Simulation summary

LAK predicts that Hg3Tl2Te4 (No. 15) has a unit-cell volume (36 atoms) of 1390 Å³ and a volume per atom of 38.60 Å³.
r²SCAN gives CoMn3Ge2 (No. 187) a unit cell volume of 81.60 Å³ and a number of atoms in the cell of 6.
r2SCAN+SOC predicts that NbMoTiC3 (No. 5) has a unit cell volume (Z = 2) of 126.5 Å³.
HSE06 gives AlGaTeO6 (No. 102) a conventional cell volume of 178.9 Å³ and a number of formula units Z of 2.
PBEsol predicts that Pb3Si5 (R3m) has a unit cell volume (hexagonal axes) of 645.3 Å³, a number of atoms in the cell of 24 and a volume per atom of 26.89 Å³.
optB88-vdW predicts that AlIn2La (No. 123) has a cell volume of 105.2 Å³ and a number of formula units Z of 1.
r2SCAN+rVV10 predicts that CrTeSe (No. 12) has a cell volume V (12 atoms) of 287.6 Å³.
r2SCAN+SOC predicts that SnSr2SbP2 (No. 99) has a volume of the conventional unit cell (6 atoms) of 172.7 Å³ and a volume per atom of 28.78 Å³.